Calculated properties

Compound	Space group	Method	Energy separation to the next valence band of the same spin [eV]
U2PaNa3N6	C2/m	DFT-r2SCAN	1.09